First-principles data

Q: What does r2SCAN give for ZrTi5Nb2 in Fmm2?
A: The volume of the unit cell is 586.6 Å³ and the number of atoms in the cell is 32.

Task: estimate the PBEsol result for trigonal Hg7CdS6Te2 in P3m1, No. 156.
Answer: volume of the unit cell 440.4 Å³ and number of formula units Z 1

Q: What does PBEsol give for orthorhombic AuPdNb in Imm2, No. 44?
A: The volume of the unit cell (Z = 2) is 95.94 Å³.

Q: What does r2SCAN give for rhombohedral Ga2CoMn3V2 in R3m, No. 160 (remark: doubtful)?
A: The volume of the unit cell (hexagonal axes, 24 atoms) is 321.6 Å³ and the volume per atom is 13.40 Å³.

Q: What does r2SCAN give for cubic TiHfLaKO6 in F-43m, No. 216?
A: The volume of the unit cell is 511.4 Å³ and the number of atoms in the cell is 40.

Q: What does SevenNet-0+D3(BJ) (machine-learned potential) give for tetragonal BSbO4 in I-4, No. 82?
A: The volume of the unit cell is 160.5 Å³ and the number of atoms in the cell is 12.

Task: estimate the PET-MAD-S 1.6 (machine-learned potential) result for Ra2GeO4 in I4/mmm.
Answer: volume of the unit cell 224.7 Å³, number of formula units Z 2 and volume per atom 16.05 Å³

Task: estimate the PBEsol result for RbPdPb in P21/m.
Answer: volume of the unit cell 193.1 Å³ and number of atoms in the cell 6